When NaAl2Sb2O6F in R32 is calculated with r2SCAN, the total spin moment per formula unit is 0.00 μB. We ran r2SCAN on orthorhombic NbTi₄ZrNaSi₁₀As₂ in Pmm2 and found that its magnetic moment is 0.00 μB per formula unit.